Computed values

Boltzmann equation in r2SCAN predicts that tetragonal MgZnPtO4 (P4_122) (temperature: 300) has a mean lattice thermal conductivity at 300 K by the Boltzmann equation in r2SCAN of 30.19 W/(m K), a lattice thermal conductivity in r2SCAN at 300 K in the worst direction of 29.0 W/(m K), a ratio of the lattice thermal conductivity in r2SCAN at 300 K in the best direction to that in the worst of 1.12, a mean width of the phonons, as a share of their frequency, in r2SCAN at 300 K of 0.7 % and a share of the lattice thermal conductivity that is tunnelling between modes at 300 K by the Boltzmann equation in r2SCAN of 1.00 %.